* Ba3CrN3 (P63/m), holes: r²SCAN + spin-orbit coupling (remark: The undoped crystal's own electrons and holes change the coefficient by 10 μV/K or more up to 10²⁰ per cm³ at 300 K, up to 10²¹ at 600 K and up to 10²¹ at 900 K, and the second set's often at heavier doping and lower temperature too. Those values, of which some even have their sign reversed, hang on the overlap, and on giving electrons and holes the same relaxation time. r2SCAN can close a real gap. HSE06 gives these bands no gap) thermoelectric power at 300 K and a carrier density of 1e+18 cm⁻³ -14 μV K⁻¹, thermoelectric power at 300 K and a carrier density of 1e+19 cm⁻³ -14 μV K⁻¹, thermoelectric power at 300 K and a carrier density of 1e+20 cm⁻³ -13 μV K⁻¹, thermoelectric power at 300 K and a carrier density of 1e+21 cm⁻³ -15 μV K⁻¹
* Ga2AlN3 (P3m1): PBEsol on HSE06 bands + spin-orbit coupling hole mobility perpendicular to the c axis at 300 K 89.60 cm2/V·s, c-axis hole mobility at 300 K 16.32 cm2/V·s, μ_h along the stress axis at 300 K 16.32 cm2/V·s, average μ_h normal to the stress axis at 300 K 89.60 cm2/V·s
* HfTaCo2 (Cmcm): r²SCAN DOS at E_F 0.56 per eV per atom
* La6Al2GeS14 (P3): r²SCAN phonon free energy F_ph(50 K) 37 meV per atom, phonon free energy F_ph(100 K) 34 meV per atom, phonon free energy F_ph(200 K) 17 meV per atom, phonon free energy F_ph(298 K) -10 meV per atom, phonon free energy F_ph(600 K) -134 meV per atom, phonon free energy F_ph(1000 K) -357 meV per atom
* Zn6S3Se2Te (P3m1), neutral vacant sulfur site (VS) (site 3 of 3), 36-atom supercell, referenced to the pure elements: GGA-PBEsol ΔE_f 3.71 eV
* Ni2Cu7Be8Sn (P4/nmm): r²SCAN formation energy per atom -0.14 eV/atom
* YCoGa3 (Pnma): r²SCAN net magnetic moment μ 0.00 μ_B/atom
* Mg2Ni2Ta2O9 (P-3c1): r²SCAN+U+rVV10 modulus of rigidity 84 GPa, Young's modulus 218 GPa
* Ba6IrPtAu2 (R3): r²SCAN Fermi-level DOS including spin-orbit effects 0.67 per eV per atom
* Ba2Ag(PO4)2 (C2/m): r²SCAN V/N 16.7 Å³ per atom
* Ti2Fe2Ni2GaAl (P-4m2): r²SCAN CIE 1976 lightness 76, a* value 0.00, CIE b* 1, CIE 1976 a,b chroma 1
* lead metastannate (C2/m): r²SCAN+rVV10 lattice parameter a 14.23 angstrom, unit-cell edge length b 3.249 angstrom, c lattice constant 7.558 angstrom, mass per unit volume 8.166 g/cc, ⟨d_NN⟩ 2.097 angstrom, conventional unit-cell parameter β 119.5 degrees [lab value: PbSnO3 (phase not stated): density 8.1 g/cm³]
* C8H4As2 (P21/c): r²SCAN+D4 calculated lowest direct bandgap 1.880 eV
* La2Zn4InSi3 (P-4m2): r²SCAN average La Bader charge 1.49 e, average Zn Bader charge -0.10 e, average In Bader charge -0.21 e, average Si Bader charge -0.78 e
* Al5O8 (P63mc): HSE calculated band gap 0.00 eV
* USnN (P4/nmm): r²SCAN formation energy per atom -1.10 eV/atom
* Fe2Pd8Sb (C2/m): r²SCAN + spin-orbit coupling MCA constant 0.26 MJ/m³, magnetic anisotropy ΔE 0.14 meV per magnetic atom, μ₀H_K 1.2 T, magnetic hardness parameter 1.00, upper bound on (BH)_max 66 kJ/m³, spin part of the magnetisation 0.58 T
* Ti1.5Mn1.5AlC (Pm-3m), random alloy: r²SCAN enthalpy of mixing 17.7 meV per atom, regular-solution interaction parameter 0.118 eV per shared site, mass per unit volume 4.72 g/cc, excess volume relative to Vegard's law 1.4 %
* Sc3GaAl3N7 (R3m), +2% uniaxial strain along [1-100]: r²SCAN lattice parameter a 3.076 angstrom, c lattice constant 51.44 angstrom, mass per unit volume 4.595 g/cc, ⟨d_NN⟩ 2.106 angstrom, shortest Al nearest-neighbour distance 2.070 angstrom, largest Al–ligand distance in the first coordination shell 2.157 angstrom
* CaAu2Si (Cmcm): r²SCAN average Ca Bader charge 1.47 e, average Au Bader charge -1.02 e, average Si Bader charge 0.57 e
* TiWO4 (Cmmm): r²SCAN+U shifted to the HSE06 gap calculated excess of the optical onset over the energy gap 0.40 eV, direct absorption onset at α = 10 μm⁻¹ 1.35 eV, ideal solar cell efficiency for a 0.5 μm thick absorber with direct absorption only 4.3 %
* a-Si3N4, tantalum-for-silicon substitution (TaSi): HSE (remark: this method missed its lab check in oxides; a learned potential made the glass) SD of vertical charge transition level from E_VBM across defect sites (q: +1 → 0) 0.41 eV, SD of vertical charge transition level from E_VBM across defect sites (q: 0 → +1) 0.82 eV, SD of vertical charge transition level from E_VBM across defect sites (q: -1 → 0) 0.16 eV
* Y3MoO6 (R-3): r²SCAN+U Pugh's ratio B/G 2.62, v_l 6.70 km s⁻¹, shear sound velocity 3.37 km s⁻¹, Debye sound velocity v_D 3.78 km s⁻¹, Debye temperature 464 K, minimum lattice contribution to the thermal conductivity 1.3 W/(m K)
* Co7Ge3Si (P-6m2): SevenNet-l3i5 (machine-learned potential) lowest optical phonon frequency at Γ (imaginary shown as negative) -31.63 cm⁻¹
* GdRh2Si2 (I4/mmm): r²SCAN slope of ln(magnetic moment) vs. ln(volume) -0.01, bulk modulus under hydrostatic loading 161 GPa
* Bi2MgSnO6 (P21/c): r²SCAN bulk modulus B_0 146 GPa
* YCu2O4 (I41/a): AM05 (remark: doubtful: the run may have ended in a false, metastable or unconverged electronic or spin state) DOS near E_F (about ±0.4 eV) 0.474 states/eV per atom, largest atomic spin magnetic moment 0.000 μB
* Sn2SBrCl (P2/c): r²SCAN+rVV10 shifted to the HSE06 gap long-wavelength index of refraction 2.61, electronic contribution to the dielectric constant 6.81, refractive index at 589 nm 2.96, zero-frequency electronic birefringence Δn(0) 0.224, Δn(589 nm) 0.395, direct absorption onset at α = 1 μm⁻¹ 1.85 eV
* KAg3Mg4F12 (Im-3): r²SCAN Pugh's ratio B/G 2.16, v_l 5.57 km s⁻¹, shear sound velocity 2.98 km s⁻¹, Debye sound velocity v_D 3.33 km s⁻¹, Debye temperature 432 K, minimum lattice contribution to the thermal conductivity 1.2 W/(m K)
* La2PdSe3(101) surface (Pnma): r²SCAN+rVV10 surface IP 3.86 eV
* Hf3TaC4 (R-3m): r²SCAN real dielectric function ε_1(633 nm) 8.0, ε_2 at 633 nm 9.7
* stannite Cu2HgSiTe4, copper antisite on the silicon site (CuSi), in the growth regime where the defect forms most readily: r²SCAN+rVV10 with HSE06 band edges (remark: further charges may be stable) ΔE_f(q = -2) with the Fermi energy at the VBM 1.80 eV, ΔE_f(q = -3) with the Fermi energy at the VBM 2.91 eV